First-principles data

At the HSE06 level, NaAcO2 [I41/amd] shows a volume of the conventional unit cell (16 atoms) of 290.9 Å³.

According to GGA-PBEsol, Sc3ZrO [Pm-3m, no. 221] has a volume of the conventional unit cell (Z = 1) of 88.90 Å³.